Al₂O₃-ZrO₂-MgO glass (34.8 mol% ZrO₂ and 20.3 mol% MgO, balance Al₂O₃) by r2SCAN+rVV10 (remark: a learned potential made the glass) => density 3.80 g/cm³